Calculated properties

- RbGe3As3 [Pnma]: r2SCAN+rVV10 lattice thermal conductivity along the most conductive direction at 300 K (BTE, r2SCAN) 5.69 W/m·K, κL enhancement of the isotopically pure crystal over natural abundance at 300 K in r2SCAN with van der Waals interactions 4.43 %
- VW6O12 [R3], temperature: 300, grain: 50: DFT-r2SCAN (remark: without scattering by spins) lattice thermal conductivity along the most conductive direction at 300 K (BTE, r2SCAN) 20.30 W/m·K, isotropic average of the lattice thermal conductivity tensor at 300 K without isotopic disorder (phonon Boltzmann equation, r2SCAN meta-GGA) 14.24 W/m·K, κ_lat along the a axis at 300 K from the phonon Boltzmann equation in r2SCAN 11.13 W/m·K, phonon thermal conductivity along b at 300 K from r²SCAN Boltzmann transport calculations 11.13 W/m·K, κL along c at 300 K (r2SCAN-BTE) 20.30 W/m·K